First-principles data

Mo2PtRh (P4/mmm) was studied in optB88-vdW, where its conventional cell volume (Z = 1) equals 60.31 Å³. Within DFT-r2SCAN, Pd3BiTe (P2/m) is found to have a conventional cell volume (10 atoms) of 218.2 Å³. Within MACE-MPA-0 (machine-learned potential), Zr2V3Ir (R-3m) is found to have a unit cell volume (hexagonal axes, Z = 3) of 299.1 Å³. Within r2SCAN+D3(BJ), HfZrCl8 (P2) is found to have a conventional cell volume of 270.6 Å³ and a number of formula units Z of 1. LaLuSb (I4/mmm) was studied in DFT-r2SCAN, where its unit-cell volume (12 atoms) equals 363.8 Å³. CoCu2SiSe4 (I-42m) was studied in BEEF-vdW (remark: not the ground state), where its cell volume V equals 347.8 Å³, its number of atoms in the cell equals 16 and its volume per atom equals 21.74 Å³. Within r2SCAN+U+rVV10, Fe2TcI8 (C2/m) is found to have a unit cell volume of 818.0 Å³ and a number of atoms in the cell of 22. cubic NaNbO3 was studied in DFT-r2SCAN, where its unit-cell volume equals 61.55 Å³ and its number of formula units Z equals 1. LiAgSnAs2 (P-4m2) was studied in PET-OMat-S (machine-learned potential), where its unit cell volume (Z = 1) equals 119.2 Å³. GaIn2P3 (P3m1) was studied in PET-MAD-S 1.6 (machine-learned potential), where its unit cell volume equals 143.3 Å³ and its number of atoms in the cell equals 6. 2H-AgInO2 (P63/mmc) was studied in DFT-PBEsol, where its volume of the unit cell (8 atoms) equals 117.2 Å³. CaYAu2Sn2 (P-3m1) was studied in PET-MAD-S 1.6 (machine-learned potential), where its volume of the unit cell equals 145.7 Å³ and its number of formula units Z equals 1. Cr2TaSe6 (C2/m) was studied in r2SCAN+rVV10, where its unit cell volume (18 atoms) equals 396.4 Å³ and its volume per atom equals 22.02 Å³. Within PET-MAD-S 1.6 (machine-learned potential), Na2KScF6 (Fm-3m) is found to have a conventional cell volume (Z = 4) of 695.4 Å³ and a volume per atom of 17.39 Å³. Within DFT-PBEsol, Ba2PtCuN (P4/mmm) is found to have a volume of the conventional unit cell of 120.8 Å³ and a number of atoms in the cell of 5. Within DFT-r2SCAN, Mn6Au2Sn (P4/mmm) is found to have a volume of the conventional unit cell (18 atoms) of 293.2 Å³. Within PET-MAD-S 1.6 (machine-learned potential), TiIrRhAl (I-4m2) is found to have a conventional cell volume (Z = 2) of 113.9 Å³. Within DFT-r2SCAN, RuSbAs (Pmn21) is found to have a unit cell volume (6 atoms) of 114.9 Å³ and a volume per atom of 19.15 Å³. TiSiC2 (P63mc) was studied in PET-OMAD-S (machine-learned potential), where its cell volume V (16 atoms) equals 186.3 Å³. Nb5Fe (P4/mmm) was studied in DFT-PBEsol, where its unit cell volume equals 97.51 Å³ and its number of formula units Z equals 1. Within DFT-r2SCAN, UCoSi2 (Cmcm) is found to have a cell volume (16 atoms) of 256.8 Å³. Within DFT-r2SCAN, Sr4GeSn (R-3m) is found to have a cell volume (hexagonal axes) of 720.8 Å³ and a number of formula units Z of 3. Within DFT-PBEsol, Ba2CaZn3O3S3 (R3) is found to have a cell volume (hexagonal axes) of 695.6 Å³ and a number of formula units Z of 3. Within SOGGA, TeO2 (Fdd2) is found to have a unit cell volume (Z = 8) of 364.1 Å³ and a volume per atom of 15.17 Å³.